orthorhombic bromine monochloride in Cmcm, #63 | HSE06+D3 | total spin moment 0.00 μB per formula unit
orthorhombic bismuth sulfide in Pnma, #62 | HSE06+D3 | total magnetic moment per formula unit 0.00 Bohr magnetons
tetragonal diiron boride in I4/mcm, #140 | DFT (r2SCAN) | total spin moment 4.64 μB/formula unit
tetragonal Nb2Hf5Te4 in I4mm, #107 | r²SCAN+rVV10 | magnetic moment per formula unit 0.00 μB
orthorhombic GaAg2Sr in Pnma, #62 | DFT (r2SCAN) | total spin moment 0.00 μB per formula unit
monoclinic Sc4CNS2 in P2/m, #10 | r²SCAN+rVV10 | net magnetic moment 0.00 μB per formula unit
rhombohedral ZrCe3Li4Se8 in R-3m, #166 | DFT (r2SCAN) | net magnetic moment 4.0 μB/formula unit
monoclinic AlSiNSeF2 in C2, #5 | r²SCAN+rVV10 | total spin moment 0.00 μB per formula unit